Calculations on UCa₂Tl₃S₆ (C2/m) with r2SCAN+rVV10 yield an absolute value of the spin moment μS at the U site (SOC included) of 1.11 μ_B.

With DFT (r2SCAN), we obtain for GaVTi₂ (Ama2) an average partial charge on titanium by Bader partitioning of 0.77 e, an average partial charge on vanadium by Bader partitioning of 0.03 e and an average partial charge on gallium by Bader partitioning of -1.58 e.